Computed values

C6H5Cl2NaO4S in P21/c, missing H atom, site 4e at 0.26 0.67 0.75, in equilibrium with the phases into which the crystal would decompose by r2SCAN+rVV10 with HSE06 band edges -> E_f(q = 0, EF = E_VBM) 2.14 eV, E_f(q = -1, EF = E_VBM) 5.36 eV
Ti4Ba2O9F2 in C2/m, Al dopant on a Ti site, site 4i at 0.17 0 0.23, in the growth that favours it most by r2SCAN with HSE06 band edges (remark: further charges may be stable) -> E_f(q = -1, EF = E_VBM) 2.85 eV
Al4GaSb5 in Imm2, H interstitial, in the growth that favours it most by r2SCAN+rVV10 with HSE06 band edges -> E_f(q = +1, EF = E_VBM) 1.39 eV, E_f(q = 0, EF = E_VBM) 2.32 eV, E_f(q = -1, EF = E_VBM) 2.49 eV
RuPSe in P21/c, S on Se's site, in the growth that favours it most by r2SCAN with HSE06 band edges -> E_f(q = 0, EF = E_VBM) 0.26 eV, E_f(q = -3, EF = E_VBM) 3.46 eV
wurtsalt ZrZnN2, Zr-on-Zn antisite, in equilibrium with the phases into which the crystal would decompose by r2SCAN with HSE06 band edges (remark: further charges may be stable) -> E_f(q = +2, EF = E_VBM) -2.37 eV
scheelite-type calcium selenate, Co dopant on a Ca site, in equilibrium with the phases into which the crystal would decompose by r2SCAN with HSE06 band edges (remark: further charges may be stable) -> E_f(q = +3, EF = E_VBM) 0.41 eV, E_f(q = +2, EF = E_VBM) 1.19 eV, E_f(q = +1, EF = E_VBM) 0.82 eV, E_f(q = 0, EF = E_VBM) 1.99 eV, E_f(q = -1, EF = E_VBM) 6.27 eV, E_f(q = -2, EF = E_VBM) 10.40 eV
AlGaZn3Se6 in R3, Ga-on-Al antisite, in the growth that favours it most by r2SCAN with HSE06 band edges -> E_f(q = +1, EF = E_VBM) -0.07 eV, E_f(q = 0, EF = E_VBM) 0.01 eV, E_f(q = -1, EF = E_VBM) 2.97 eV, E_f(q = -2, EF = E_VBM) 5.96 eV
SnCdCu2Te3S in Cm, In dopant on a Cd site, in the growth that favours it most by r2SCAN+rVV10 with HSE06 band edges -> E_f(q = +1, EF = E_VBM) -0.01 eV, E_f(q = 0, EF = E_VBM) 0.70 eV, E_f(q = -1, EF = E_VBM) 2.08 eV